Calculated properties

When FrCs2AgAt4 (Cm, no. 8) is calculated with r2SCAN+rVV10, the total magnetic moment is 0.00 μB per formula unit. When Mg3BN3 (P63cm) is calculated with DFT (r2SCAN), the total magnetic moment is 0.00 μB per formula unit. When Zn2MnO3 (P-3m1, no. 164) is calculated with DFT (r2SCAN) (remark: another spin order may be lower), the total magnetic moment is 5.00 μB per formula unit. We ran LDA+SOC on Co3Ni (R-3m, no. 166) and found that its total magnetic moment is 5.21 μB per formula unit.